Ag3In4 (P-3) by r2SCAN -> silver 4d density of states at the Fermi energy per eV per silver atom 0.044, indium 5s density of states at the Fermi energy per eV per indium atom 0.11, indium 5p density of states at the Fermi energy per eV per indium atom 0.33
CaRuO₃ (Pnma), at 300 K by r2SCAN -> frequency below which phonons contribute 50% of κ_L 87 1/cm, frequency below which phonons contribute 90% of κ_L 213 1/cm